Formula & Symmetry & System & Theory & Result \\
\hline
Ge$_2$SnTe$_2$S$_2$ & Cm & - & PBEsol & compression modulus 41 GPa \\
AuTaS$_3$ & Cmcm & at 16 GPa & r2SCAN & density of states within about 0.2 eV of the Fermi energy 0.049 states/eV per atom \\